Computed values

| formula | space group | case | functional | result |
|---|---|---|---|---|
| Zn$_8$Al$_7$GeSiP$_7$S$_8$ | R3m | - | r²SCANh | calculated fundamental gap including spin–orbit effects 1.11 eV; theoretical density 3.31 g/cm³; E$_{hull}$ (compound itself excluded from the hull) 83 meV/atom |
| VSiO(PO4)2 | P4/ncc | at 600 K | r²SCAN+U | median mean free path of heat-carrying phonons 18 nm; κ-weighted median phonon speed 3.4 km s⁻¹; median lifetime of heat-carrying phonons 4.5 ps |